DFT results

In₆AlAs₇ [I4̄m2] was studied in PET-OMAD-S (machine-learned potential), where its unit cell volume equals 768.0 Å³, its number of atoms in the cell equals 28 and its volume per atom equals 27.43 Å³.

Fe₄Cu₂PtNi [Amm2] was studied in PET-OMat-S (machine-learned potential), where its unit cell volume (16 atoms) equals 196.4 Å³.

AuInPd₂ [P4/mmm] was studied in MS2, where its unit cell volume equals 65.50 Å³ and its number of formula units Z equals 1.

Within SCAN+rVV10, Ta₃Mo [Fm3̄m] is found to have a unit cell volume (16 atoms) of 269.8 Å³ and a volume per atom of 16.86 Å³.

Mn₇F₁₆ [R3̄] was studied in r²SCAN+U, where its unit cell volume (hexagonal axes) equals 941.2 Å³ and its number of atoms in the cell equals 69.

Mn₃CoPt₂Ni₂ [C2/m] was studied in DFT (PBEsol), where its unit cell volume equals 200.6 Å³ and its number of atoms in the cell equals 16.

Within PET-OMat-S (machine-learned potential), Sc2N [P63mc] is found to have a unit cell volume (Z = 2) of 97.30 Å³.

Within DFT (PBEsol), AuLiS [Cmcm] is found to have a unit cell volume (Z = 4) of 228.0 Å³ and a volume per atom of 19.00 Å³.

Within DFT (PBEsol), Nb₅Ir₇ [Pmm2] is found to have a unit cell volume (Z = 1) of 183.6 Å³.

LaHg₃Si [Fmm2] was studied in SevenNet-0 (machine-learned potential) (remark: doubtful: it relaxed to a cell whose proportions differ from the given one's by over 8%), where its unit cell volume (Z = 4) equals 518.6 Å³.

LuPO4 [P6222] was studied in DFT (PBEsol), where its unit cell volume (18 atoms) equals 245.3 Å³.

LiFeF₄ [I4₁md] was studied in HSE06 hybrid DFT, where its unit cell volume (24 atoms) equals 261.6 Å³ and its volume per atom equals 10.90 Å³.